Simulation summary

compound	space group	case	method	remark	result
Sr₂Zn(BO₃)₂	#12	-	r2SCAN	-	hull distance 10 meV atom⁻¹; energy of cohesion 5.90 eV atom⁻¹; mass per unit volume 4.73 g/cm³
BaPdTe	#194	-	r2SCAN and r2SCAN+rVV10	-	high-frequency dielectric constant ε_∞ 11.1; ionic permittivity 5.11; refractive index 3.33; birefringence 0.831; normal-incidence reflectivity from ε_∞ 0.290; α_e 15.9 Å³ per formula unit
ScCo on an InGaP₂ (001) substrate	-	-	r2SCAN	-	interface energy E_int -0.65 J/m^2
TaNb6	I4/mmm	-	r2SCAN	-	ε′(633 nm) -1.9; ε_2 at 633 nm 16
Ca2YMgSe4	P2/m	-	r2SCAN	-	wavelength at the reflectance minimum 720 nm; dip reflectivity R_dip 4 %
C5H8N2O5	P-1	-	r2SCAN+rVV10 shifted to the HSE06 gap	-	refractive index at 589 nm in a direction 26° from the a axis 1.52; refractive index n for 589 nm light polarised at 32° to the c axis 1.66; principal refractive index at 589 nm (37° from b) 1.71
orthorhombic zinc germanium nitride	-	free holes	r2SCAN + SOC	-	(S²σ/τ)_max at room temperature 12 ×10¹⁰ W/(m K² s); (S²σ/τ)_max at T = 600 K 33 ×10¹⁰ W/(m K² s); (S²σ/τ)_max at T = 900 K 49 ×10¹⁰ W/(m K² s)
La₃Al₂VO₉	#12	-	r2SCAN+U	has imaginary modes	lowest phonon frequency ω_min (imaginary shown as negative) -157 1/cm; frequency of the highest phonon mode 805 1/cm
La₃AuSnS₇	#173	-	r2SCAN	-	dominant Raman mode frequency 340 1/cm; area percentage of the strongest Raman peak 39; Raman efficiency dS/dΩ of the most intense line 2100 ×10⁻⁹ per cm per sr; spectrally integrated Raman efficiency (all bands) 5400 ×10⁻⁹ per cm per sr; directionally averaged high-frequency permittivity 7.06
La₂CuSi	#38	-	r2SCAN	-	average Bader volume of La 26.3 Å³; average Bader volume of Cu 22.9 Å³; average Bader volume of Si 27.5 Å³
Mn₂C	#58	-	HSE06	doubtful	min. optical phonon freq. at Γ (imag. as negative) 101.7 1/cm
SrFeGe	P4/nmm	-	SevenNet-0 (machine-learned potential)	not the ground state	E_form -0.29 eV atom⁻¹